compound  space group  system  functional  result
Zr4CuO2  Cmcm  (130) surface, ending in Cu over Zr  r2SCAN meta-GGA  outer atoms move out from slab middle (Cu) 0.04 Å
Ba2MnO3 (010)  C2/c  terminated by a half-occupied layer of Mn4O2 over 2 O  r²SCAN+U  outer atoms move out from slab middle (Mn) -0.23 Å; outer atoms move out from slab middle (O) -0.02 Å
SrMgGe (101)  Pnma  terminated by SrGe over Sr  r2SCAN meta-GGA  outer atoms move out from slab middle (Ge) -0.15 Å; outer atoms move out from slab middle (Sr) 0.17 Å
ScRhSi (100)  Pnma  terminated by Sc over Rh  r2SCAN meta-GGA  outer atoms move out from slab middle (Sc) -0.24 Å
Sr3Cd8Ge4  I4/mmm  (116) surface, ending in CdGe2 over Sr3Cd6  r2SCAN meta-GGA  outer atoms move out from slab middle (Cd) -0.23 Å
Pt2Si3  P63/mmc  (10-10) surface, ending in half a plane of Si over PtSi  r2SCAN meta-GGA  outer atoms move out from slab middle (Si) -0.45 Å
CaMg3SiN4  I41/a  (110) surface, ending in N over Ca, Ca and N  r2SCAN meta-GGA  outer atoms move out from slab middle (N) -0.35 Å
Sr4CaO5 (110)  I4/m  terminated by SrO over SrO and CaO  r2SCAN meta-GGA  outer atoms move out from slab middle (O) -0.15 Å; outer atoms move out from slab middle (Sr) -0.09 Å
Y5PtBi2 (100)  Pnma  terminated by Y over Y and 2 Bi  r²SCAN+rVV10  outer atoms move out from slab middle (Y) -0.17 Å
MnFeAl4 (101)  P4/mmm  terminated by 2 Al over MnFe  r2SCAN meta-GGA  outer atoms move out from slab middle (Al) 0.02 Å
AgInTeSe (010)  Cc  terminated by InTeSe over Ag  r²SCAN+rVV10  outer atoms move out from slab middle (Se) 0.40 Å; outer atoms move out from slab middle (Te) 0.05 Å; outer atoms move out from slab middle (In) -0.66 Å
Mg2C3  Pnnm  (011) surface, ending in Mg over C  r2SCAN meta-GGA  outer atoms move out from slab middle (Mg) -0.28 Å
MgCu4Sn  F-43m  (100) surface, ending in half a plane of Mg over 2 Cu  r2SCAN meta-GGA  outer atoms move out from slab middle (Mg) -0.40 Å
Sr2PtIn2 (100)  C2/m  terminated by In over Sr and In  r2SCAN meta-GGA  outer atoms move out from slab middle (In) 0.13 Å
YCrSeO6 (10-12)  P-31c  terminated by O over 2 O, O, CrSe and 2 O  r²SCAN+U  outer atoms move out from slab middle (O) -0.01 Å
YbCrO3  Pnma  (100) surface, ending in 2 O over Yb  r2SCAN meta-GGA  outer atoms move out from slab middle (O) -0.22 Å
HoAu2 (110)  I4/mmm  terminated by HoAu2 over HoAu2  r2SCAN meta-GGA  outer atoms move out from slab middle (Ho) 0.02 Å; outer atoms move out from slab middle (Au) -0.05 Å
MgSn5Te6  C2/m  (010) surface, ending in Sn2Te2 over MgSnTe2  r²SCAN+rVV10  outer atoms move out from slab middle (Te) -0.03 Å; outer atoms move out from slab middle (Sn) -0.18 Å
SrYCuSe2S (011)  Cmcm  terminated by Cu over Se  r2SCAN meta-GGA  outer atoms move out from slab middle (Cu) -0.36 Å
V4Al23 (10-10)  P6_3/mmc  terminated by V over 4 Al and 2 Al  r2SCAN meta-GGA  outer atoms move out from slab middle (V) -0.24 Å
Ba3GeO5  P4/ncc  (001) surface, ending in half a plane of Ba over O  r2SCAN meta-GGA  outer atoms move out from slab middle (Ba) -0.30 Å
SrCaVF6 (10-10)  P-31c  terminated by VF2 (out of CaVF2) over 2 F, Ca (out of CaVF2) and 2 F  r²SCAN+U  outer atoms move out from slab middle (F) -0.09 Å; outer atoms move out from slab middle (V) -0.20 Å
Co6Si2B  P-62m  (0001) surface, ending in half a plane of Co3B over Co3Si2  r2SCAN meta-GGA  outer atoms move out from slab middle (Co) -0.17 Å; outer atoms move out from slab middle (B) -0.19 Å
Fe5Co  Cmmm  (010) surface, ending in 2 Fe over FeCo  r2SCAN meta-GGA  outer atoms move out from slab middle (Fe) -0.02 Å